Calculated properties

r2SCAN+rVV10 run on Na₂SnTeS₄ in I4̄ finished: closest Sn–S contact distance = 2.42 Å, closest Te–S contact distance = 2.70 Å, closest Na–S contact distance = 2.75 Å
r2SCAN+U run on La3NpO7 in P-1 finished: closest Np–O contact distance = 2.03 Å, closest La–O contact distance = 2.34 Å
r2SCAN+rVV10 run on Tl₃Tb₂HoS₆ in C2/m finished: closest Ho–S contact distance = 2.73 Å, closest Tb–S contact distance = 2.75 Å, closest Tl–S contact distance = 3.20 Å
r2SCAN run on CaPtInSn in Cmc2₁ finished: closest Pt–Sn contact distance = 2.75 Å, closest Pt–In contact distance = 2.77 Å, closest Ca–Pt contact distance = 3.04 Å
r2SCAN run on Ag3O in P-31m finished: closest Ag–O contact distance = 2.30 Å
r2SCAN run on Ca2NiPt4Ge3 in P-4m2 finished: closest Pt–Ge contact distance = 2.41 Å, closest Ni–Pt contact distance = 2.51 Å, closest Ca–Pt contact distance = 3.12 Å
r2SCAN+rVV10 run on Cs2AcScSe4 in P2/m finished: closest Sc–Se contact distance = 2.77 Å, closest Ac–Se contact distance = 3.07 Å, closest Cs–Se contact distance = 3.50 Å
r2SCAN run on CaPd₂GaSi in P4/nmm finished: closest Pd–Si contact distance = 2.38 Å, closest Pd–Ga contact distance = 2.57 Å, closest Ca–Pd contact distance = 3.17 Å
r2SCAN run on AgSb(PO₄)₂ in P3̄ finished: closest P–O contact distance = 1.48 Å, closest Sb–O contact distance = 1.96 Å, closest Ag–O contact distance = 2.81 Å
r2SCAN run on BaCu4Sn2 in I4/mcm finished: d_NN(Cu–Cu) = 2.45 Å, closest Cu–Sn contact distance = 2.67 Å, closest Ba–Cu contact distance = 3.36 Å
r2SCAN run on rubidium tetrafluoroaurate(III) (RbAuF₄) in I4/mcm finished: closest Au–F contact distance = 1.93 Å, closest Rb–F contact distance = 2.84 Å
r2SCAN run on ScPd6Au5 in Immm finished: closest Pd–Au contact distance = 2.78 Å, closest Sc–Pd contact distance = 2.78 Å
r2SCAN+rVV10 run on CsErGeTe₃ in P2₁/m finished: closest Ge–Te contact distance = 2.66 Å, closest Er–Te contact distance = 3.02 Å, closest Cs–Te contact distance = 3.79 Å
r2SCAN run on IrAgZn2 in Fm-3m finished: closest Ag–Zn contact distance = 2.65 Å, closest Ir–Zn contact distance = 2.65 Å
r2SCAN run on Lu₃SnC in Pm3̄m finished: closest Lu–C contact distance = 2.36 Å, closest Lu–Sn contact distance = 3.34 Å
r2SCAN run on Rh₃Sn in Pm3̄m finished: d_NN(Rh–Rh) = 2.77 Å, closest Rh–Sn contact distance = 2.77 Å